{"compound": "RhNbO4", "space_group": "I41md", "method": "r2SCAN meta-GGA", "vibrational entropy (50 K) [J/(mol K)]": 4.8, "vibrational entropy (100 K) [J/(mol K)]": 21.0, "vibrational entropy (200 K) [J/(mol K)]": 63.0, "vibrational entropy (298 K) [J/(mol K)]": 102.0, "vibrational entropy (600 K) [J/(mol K)]": 189.6, "vibrational entropy (1000 K) [J/(mol K)]": 261.6}
{"compound": "Al6(BO3)5F3", "space_group": "#176", "method": "r2SCAN meta-GGA", "vibrational entropy (50 K) [J/(mol K)]": 6, "vibrational entropy (100 K) [J/(mol K)]": 35, "vibrational entropy (200 K) [J/(mol K)]": 157, "vibrational entropy (298 K) [J/(mol K)]": 296, "vibrational entropy (600 K) [J/(mol K)]": 655, "vibrational entropy (1000 K) [J/(mol K)]": 983}
{"compound": "ZnCoPdO4", "space_group": "Imma", "method": "r²SCAN+U", "vibrational entropy (50 K) [J/(mol K)]": 6.3, "vibrational entropy (100 K) [J/(mol K)]": 28.0, "vibrational entropy (200 K) [J/(mol K)]": 81.2, "vibrational entropy (298 K) [J/(mol K)]": 128.8, "vibrational entropy (600 K) [J/(mol K)]": 233.8, "vibrational entropy (1000 K) [J/(mol K)]": 319.2}
{"compound": "Er2Be2GeO7", "space_group": "P-421m", "method": "r2SCAN meta-GGA", "vibrational entropy (50 K) [J/(mol K)]": 13, "vibrational entropy (100 K) [J/(mol K)]": 48, "vibrational entropy (200 K) [J/(mol K)]": 127, "vibrational entropy (298 K) [J/(mol K)]": 198, "vibrational entropy (600 K) [J/(mol K)]": 364, "vibrational entropy (1000 K) [J/(mol K)]": 505}
{"compound": "Mg2NiO3", "space_group": "#71", "method": "r²SCAN+U", "vibrational entropy (50 K) [J/(mol K)]": 1.2, "vibrational entropy (100 K) [J/(mol K)]": 11.4, "vibrational entropy (200 K) [J/(mol K)]": 50.4, "vibrational entropy (298 K) [J/(mol K)]": 90.0, "vibrational entropy (600 K) [J/(mol K)]": 180.0, "vibrational entropy (1000 K) [J/(mol K)]": 252.6}
{"compound": "Ag2ZnGeS4", "space_group": "#31", "expt.": "Ag2ZnGeS4 (phase not stated): standard entropy 336.3 J/(mol K) (298.15 K, from equilibrium with GeS, GeS2 and ZnS, extrapolated from about 500 K, EMF of galvanic cells)", "method": "r2SCAN meta-GGA", "vibrational entropy (50 K) [J/(mol K)]": 48.8, "vibrational entropy (100 K) [J/(mol K)]": 110.4, "vibrational entropy (200 K) [J/(mol K)]": 208.8, "vibrational entropy (298 K) [J/(mol K)]": 278.4, "vibrational entropy (600 K) [J/(mol K)]": 411.2, "vibrational entropy (1000 K) [J/(mol K)]": 511.2}
{"compound": "BaBi3Fe3TiO12", "space_group": "#146", "method": "r²SCAN+U", "vibrational entropy (50 K) [J/(mol K)]": 46, "vibrational entropy (100 K) [J/(mol K)]": 134, "vibrational entropy (200 K) [J/(mol K)]": 316, "vibrational entropy (298 K) [J/(mol K)]": 464, "vibrational entropy (600 K) [J/(mol K)]": 776, "vibrational entropy (1000 K) [J/(mol K)]": 1022}
{"compound": "Ba3AgUS6", "space_group": "#167", "method": "r²SCAN+rVV10", "vibrational entropy (50 K) [J/(mol K)]": 82, "vibrational entropy (100 K) [J/(mol K)]": 186, "vibrational entropy (200 K) [J/(mol K)]": 339, "vibrational entropy (298 K) [J/(mol K)]": 440, "vibrational entropy (600 K) [J/(mol K)]": 626, "vibrational entropy (1000 K) [J/(mol K)]": 764}
{"compound": "AgTiTeO6", "space_group": "#15", "method": "r2SCAN meta-GGA", "vibrational entropy (50 K) [J/(mol K)]": 12.6, "vibrational entropy (100 K) [J/(mol K)]": 44.1, "vibrational entropy (200 K) [J/(mol K)]": 110.7, "vibrational entropy (298 K) [J/(mol K)]": 170.1, "vibrational entropy (600 K) [J/(mol K)]": 302.4, "vibrational entropy (1000 K) [J/(mol K)]": 411.3}
{"compound": "copper(I) phosphate (Cu3PO4)", "space_group": "#164", "method": "r2SCAN meta-GGA", "vibrational entropy (50 K) [J/(mol K)]": 33.6, "vibrational entropy (100 K) [J/(mol K)]": 81.6, "vibrational entropy (200 K) [J/(mol K)]": 156.0, "vibrational entropy (298 K) [J/(mol K)]": 211.2, "vibrational entropy (600 K) [J/(mol K)]": 328.0, "vibrational entropy (1000 K) [J/(mol K)]": 424.0}
{"compound": "Ca2Al3O5(OH)3", "space_group": "#64", "method": "r2SCAN meta-GGA", "vibrational entropy (50 K) [J/(mol K)]": 10, "vibrational entropy (100 K) [J/(mol K)]": 48, "vibrational entropy (200 K) [J/(mol K)]": 142, "vibrational entropy (298 K) [J/(mol K)]": 232, "vibrational entropy (600 K) [J/(mol K)]": 438, "vibrational entropy (1000 K) [J/(mol K)]": 616}
{"compound": "Sr2LaIrO6", "space_group": "R-3", "method": "r2SCAN meta-GGA", "vibrational entropy (50 K) [J/(mol K)]": 25, "vibrational entropy (100 K) [J/(mol K)]": 80, "vibrational entropy (200 K) [J/(mol K)]": 180, "vibrational entropy (298 K) [J/(mol K)]": 257, "vibrational entropy (600 K) [J/(mol K)]": 415, "vibrational entropy (1000 K) [J/(mol K)]": 539}